Q: What does r2SCAN+rVV10 give for indium(III) chloride (C2/m)?
A: The mass density is 3.49 g cm⁻³, the energy relative to competing phases is -353 meV per atom and the energy of cohesion is 3.11 eV per atom.
Experiment gives InCl3 (C2/m) a density of 3.46 g/cm³ (298 K) and a cohesive energy of 2.92 eV per atom (heats of formation).